According to DFT-r2SCAN, monoclinic Cs2NbF7 (space group C2/c, #15) has a unit-cell volume (Z = 4) of 749.2 Å³.
According to DFT-PBE, orthorhombic ZnCdCu2F8 (space group Cccm, #66) has a unit cell volume of 575.9 Å³ and a number of formula units Z of 4.
According to PET-OMat-S (machine-learned potential), trigonal Lu3YO6 (space group P3m1, #156) has a unit cell volume (10 atoms) of 129.3 Å³ and a volume per atom of 12.93 Å³.
At the MACE-MPA-0 (machine-learned potential) level, monoclinic NiCu5 (space group C2/m, #12) shows a volume of the unit cell of 141.8 Å³ and a number of formula units Z of 2.
At the r²SCAN+rVV10 level, hexagonal Ba2CaH6 (space group P-6m2, #187) shows a unit cell volume (9 atoms) of 139.5 Å³ and a volume per atom of 15.50 Å³.
According to BLYP, tetragonal Na2MgI4 (space group I4/mmm, #139) has a volume of the conventional unit cell (14 atoms) of 590.9 Å³ and a volume per atom of 42.20 Å³.
At the PET-OMat-S (machine-learned potential) level, tetragonal AuMnAs (space group P4/nmm, #129) (remark: not the ground state) shows a unit cell volume (6 atoms) of 108.4 Å³.
At the MACE-MPA-0 (machine-learned potential) level, orthorhombic La2PdIrIn4 (space group Amm2, #38) shows a cell volume V of 384.1 Å³ and a number of formula units Z of 2.
At the DFT (LDA) level, orthorhombic Sn2Si2CGe3 (space group Amm2, #38) shows a cell volume V of 328.2 Å³, a number of formula units Z of 2 and a volume per atom of 20.52 Å³.
According to r²SCAN+rVV10, orthorhombic CsBr2Cl (space group Pmc21, #26) has a volume of the unit cell of 291.6 Å³ and a number of formula units Z of 2.
At the vdW-DF-C09 level, tetragonal SnGeO2 (space group P4mm, #99) shows a unit cell volume of 63.16 Å³ and a number of formula units Z of 1.
At the DFT-r2SCAN level, rhombohedral KYGe4 (space group R-3m, #166) shows a unit cell volume (hexagonal axes) of 457.0 Å³, a number of formula units Z of 3 and a volume per atom of 25.39 Å³.
At the DFT-r2SCAN level, A15 Zr3Sn shows a cell volume V of 179.0 Å³ and a number of atoms in the cell of 8.
According to DFT-PBEsol, orthorhombic YSn2 (space group Cmce, #64) has a unit cell volume (Z = 8) of 620.5 Å³.
According to r²SCAN+SOC, orthorhombic K4Cu3Ag (space group Pmm2, #25) has a unit-cell volume of 261.0 Å³, a number of formula units Z of 1 and a volume per atom of 32.62 Å³.
At the PET-OMat-S (machine-learned potential) level, rhombohedral Ca2TiBiSe6 (space group R-3, #148) shows a volume of the conventional unit cell (hexagonal axes) of 834.4 Å³, a number of atoms in the cell of 30 and a volume per atom of 27.81 Å³.